- Sr3Ir4Sn4 in I-43m: r²SCAN imaginary dielectric function ε2 (interband only) at 3 eV 13, imaginary dielectric function ε2 (interband only) at 5 eV 7.7